DFT results

TlZnDy (P6_3/mmc, No. 194) by MACE-MPA-0 (machine-learned potential) → volume of the unit cell (6 atoms) 136.9 Å³
HgLiRbF6 (P312, No. 149) by HSEsol → unit-cell volume 152.7 Å³, number of formula units Z 1
SiSn (I2_13, No. 199) by HSE06 → unit cell volume 385.5 Å³, number of atoms in the cell 16
CoMnYGe2 (I-4m2, No. 119) by PBEsol → volume of the unit cell 157.9 Å³, number of formula units Z 2, volume per atom 15.79 Å³
PdRhNi2 (Pmmm, No. 47) by r²SCAN → volume of the unit cell (Z = 1) 50.68 Å³, volume per atom 12.67 Å³
SnTiN2Cl2 (Pmm2) by LDA → cell volume (Z = 1) 103.3 Å³
Ca2FeO2Cl2 (I4/mmm) by PBEsol → volume of the unit cell (14 atoms) 219.4 Å³
jalpaite (CuAg3S2) by optB88-vdW → volume of the unit cell 892.8 Å³, number of formula units Z 8
Ag2CaSiTe4 (I-42m, No. 121) by r2SCAN+rVV10 → unit-cell volume (Z = 2) 517.0 Å³
InCuS2 (P3m1, No. 156) by PBE → unit cell volume (Z = 1) 88.56 Å³, volume per atom 22.14 Å³
InCuO2 (P3m1, No. 156) by PET-OMAD-S (machine-learned potential) → volume of the conventional unit cell 54.41 Å³, number of formula units Z 1
ScZr2N2 (Immm) by MACE-MPA-0 (machine-learned potential) → conventional cell volume (Z = 2) 144.5 Å³, volume per atom 14.45 Å³
Zr2CS2 (P-3m1) by r²SCAN → unit cell volume (5 atoms) 95.80 Å³
WSnRaO6 (Pnma, No. 62) by r²SCAN → cell volume V 612.7 Å³, number of formula units Z 4
PtNb2N (Cmcm, No. 63) by r²SCAN → cell volume 218.1 Å³, number of formula units Z 4
AuPtRh2Mg4 (R-3m, No. 166) by PBEsol → unit cell volume (hexagonal axes) 364.5 Å³, number of atoms in the cell 24
PtHf8 (I4/mmm, No. 139) by r2SCAN+D3(BJ)-ATM → cell volume V (Z = 2) 373.4 Å³
Mo2InTl3O8 (P1, No. 1) by r2SCAN+rVV10 → conventional cell volume (Z = 1) 260.5 Å³, volume per atom 18.61 Å³
Ru4In3MgO16 (P2, No. 3) by r²SCAN → unit cell volume 274.1 Å³, number of atoms in the cell 24, volume per atom 11.42 Å³
WSI (F-43m) by r²SCAN → unit cell volume (Z = 16) 1139 Å³
In2Cu2AuNi (P3m1, No. 156) by MACE-MPA-0 (machine-learned potential) → unit cell volume (Z = 1) 95.05 Å³
CdZn2TeIBr3 (Imm2) by r²SCAN → cell volume V (16 atoms) 533.1 Å³
CrB-type SrSi by SevenNet-0 (machine-learned potential) → volume of the unit cell (Z = 4) 223.1 Å³
GaMgAt5 (C2/m, No. 12) by r2SCAN+rVV10 → cell volume (84 atoms) 3368 Å³